Computed values

We ran r2SCAN+U on Cu2Co5O8 (P2/m, #10) and found that its largest atomic moment is 2.62 μB, its magnetisation is 0.00 T and its lead of parallel spins over the best other order is -274 meV per magnetic atom.
When CaRh6SbAs3 (P-6m2, #187) is calculated with DFT-r2SCAN, the states at the Fermi level per eV per atom of its element (Ca 3d) is 0.19, the states at the Fermi level per eV per atom of its element (Rh 4d) is 0.62, the states at the Fermi level per eV per atom of its element (Sb 5s) is 0.017, the states at the Fermi level per eV per atom of its element (Sb 5p) is 0.18, the states at the Fermi level per eV per atom of its element (As 4s) is 0.031 and the states at the Fermi level per eV per atom of its element (As 4p) is 0.31.
When HfZrTaO6 (I4mm, #107) is calculated with DFT-PBEsol, the volume is 10.5 Å³ per atom.
We ran DFT-r2SCAN on Rb2LaPuO6 (Fm-3m, #225) and found that its formation energy is -2.69 eV per atom.
When In3Ga3AsP5 (Pm, #6) is calculated with DFT-HSE06, the formation energy is -0.33 eV per atom.
We ran DFT-r2SCAN on the (010) δ-aluminum oxyhydroxide surface (Pmn2_1, #31) and found that its surface ionization energy is 5.19 eV.
We ran DFT-r2SCAN on Co5Ru3 (Cmmm, #65) and found that its largest atomic moment is 2.08 μB, its magnetisation is 1.49 T, its size of the spin polarisation at Fermi level is 1 % and its lead of parallel spins over the best other order is 57 meV per magnetic atom.
When a neutral Te-on-In antisite defect (TeIn) (next to 3 S and 3 Te) in In2Ga2STe3 (R3m, #160) (32-atom cell, from the pure elements) is calculated with PET-MAD-S 1.6 (machine-learned potential), the formation energy is 1.20 eV.
When ScMgCd2 (Fm-3m, #225) is calculated with DFT-r2SCAN, the reflectance (450 nm) is 50 %, the reflectance (550 nm) is 39 %, the reflectance (633 nm) is 47 % and the reflectance (650 nm) is 48 %.
When the Cd vacancy (VCd) in MgCd2S3 (Imm2, #44) is calculated with r2SCAN with HSE06 band edges (remark: further charges may be stable), the zero phonon line (electron capture at charge +2) is 1.61 eV, the relaxation energy (electron capture at charge +2) is 1.21 eV, the mean phonon energy (electron capture at charge +2) is 28 meV, the lower bound on the Huang Rhys factor (electron capture at charge +2) is 43.8 and the classical barrier to nonradiative capture (electron capture at charge +2) is 0.03 eV.
When Cd3Be11Te14 (P-4m2) (temperature: 300) is calculated with Boltzmann equation in r2SCAN+rVV10, the mean lattice thermal conductivity at 300 K by the Boltzmann equation in r2SCAN is 10.01 W/(m K), the lattice thermal conductivity in r2SCAN with dispersion forces at 300 K in the worst direction is 3.78 W/(m K), the ratio of the lattice thermal conductivity in r2SCAN with dispersion forces at 300 K in the best direction to that in the worst is 3.5, the mean width of the phonons, as a share of their frequency, in r2SCAN with dispersion forces at 300 K is 0.7 % and the share of the lattice thermal conductivity that is tunnelling between modes at 300 K by the Boltzmann equation in r2SCAN is 1.83 %.
When RbRhIrSb2 (I-4m2, #119) is calculated with r2SCAN+rVV10, the interband ε2 (0.5 eV) is 5.0, the interband ε2 (0.75 eV) is 8.1, the interband ε2 (1 eV) is 8.0, the interband ε2 (1.25 eV) is 8.3, the interband ε2 (1.5 eV) is 9.6 and the interband ε2 (2 eV) is 15.